Computed values

compound & symmetry & theory & result \\
\hline
orthorhombic Ag1 Cs1 Cu2 I4 & I222 & r2SCAN+rVV10 & cell volume V 598.1 Å³; number of formula units Z 2 \\
tetragonal lithium tetraiodoaluminate & I-4 & LDA & cell volume V 423.5 Å³; number of formula units Z 2 \\
AgCoCrF7 & Cc & r2SCAN+rVV10 & cell volume V 485.2 Å³; number of formula units Z 4; volume per atom 12.13 Å³ \\
YW4Cu3O12 & Im-3 & r2SCAN & cell volume V 434.7 Å³; number of formula units Z 2 \\
NbRu5 & P-62m & PET-OMAD-S (machine-learned potential) & cell volume V 83.72 Å³; number of atoms in the cell 6 \\
trigonal B1 C16 Si15 & P3m1 & r2SCANh & cell volume V 322.6 Å³; number of atoms in the cell 32 \\
orthorhombic Ag6 In3 Nb2 Ta1 & Cmmm & r2SCAN & cell volume V 444.5 Å³; number of formula units Z 2 \\
NaLaTe2 & R-3m & PET-OMat-S (machine-learned potential) & cell volume V (hexagonal axes, 12 atoms) 421.9 Å³ \\
body-centered cubic niobium metal & - & ADP (force field) & cell volume V (2 atoms) 35.45 Å³; volume per atom 17.72 Å³ \\
tetragonal Au1 Cs1 S2 & P4/mbm & r2SCAN & cell volume V (8 atoms) 236.6 Å³ \\
orthorhombic Al1 In1 Ni8 Sc2 & Immm & MACE-MPA-0 (machine-learned potential) & cell volume V 336.3 Å³; number of formula units Z 2 \\
orthorhombic Ba1 Bi1 In1 S4 & Pnma & r2SCAN+rVV10 & cell volume V 705.9 Å³; number of formula units Z 4; volume per atom 25.21 Å³ \\